Simulation summary

| Formula | Symmetry | Theory | Remark | Result |
|---|---|---|---|---|
| BaLaAg2Sb2 | P-3m1 | r2SCAN+rVV10 | - | N(EF) 0.49 per eV per atom |
| Mg2AgZnGa | P21/m | r²SCAN | - | interband part of Im ε(ω) at a photon energy of 3 eV 12; interband part of Im ε(ω) at a photon energy of 5 eV 2.1 |
| KNaCo2Br8 | P1 | r2SCAN+U+rVV10 | - | distance to the convex hull 146 meV atom⁻¹; crystal density 3.71 g/cm^3 |
| TlNbO3 | R3m | r2SCAN+D3(BJ) | - | mh* (harmonic average over directions) 0.520 mₑ |
| Sr2LaBiO6 | R-3 | r²SCAN | - | m*_DOS (electrons) 1.5 mₑ; electron effective density of states (Nc) at room temperature 4.6e+19 cm⁻³; energy separation between the two lowest conduction bands 3.11 eV; valence-band hole effective mass 3.2 mₑ; m*_DOS,h 6.7 mₑ; effective DOS Nv (T = 300 K) 4.4e+20 cm⁻³ |
| LiCaUF8 | I-4 | MN15 | doubtful | computed largest eigenvalue gap in the neighborhood of the Fermi level 6.247 eV |
| Sc6SiTe5 | C2/m | r²SCAN | - | NN Sc–Si separation 2.62 Å; NN Sc–Te separation 2.92 Å |
| WZnAl2 | I4/mmm | GGA-PBEsol | - | average DOS within approximately ±0.2 eV of the Fermi level 0.084 states/eV per atom |